With PBEsol, we obtain for trigonal Bi₂SiN₂O₂ [P3̄m1] a unit-cell volume (7 atoms) of 117.0 Å³. With r2SCAN+rVV10, we obtain for rhombohedral HgSe [R3̄] a unit-cell volume (hexagonal axes) of 1180 Å³, a number of formula units Z of 18 and a volume per atom of 32.79 Å³. With r2SCAN+rVV10, we obtain for trigonal EuAl₂Ge₂ [P3̄m1] a unit cell volume (5 atoms) of 109.4 Å³. With LDA, we obtain for monoclinic LiBiS [P2₁/m] a cell volume V (Z = 2) of 138.7 Å³. With PBE, we obtain for monoclinic NbVW₂ [P2/m] a conventional cell volume (Z = 1) of 63.61 Å³. Calculations on Ag2ZnCoS3 [P1] with r2SCAN+rVV10 yield a cell volume V of 1162 Å³ and a number of atoms in the cell of 70. With HSE06, we obtain for In2BNAs2 [Cm] a conventional cell volume of 221.5 Å³, a number of atoms in the cell of 12 and a volume per atom of 18.45 Å³. With r2SCAN+rVV10, we obtain for In4As3P [P-43m] a unit cell volume of 219.4 Å³, a number of atoms in the cell of 8 and a volume per atom of 27.43 Å³.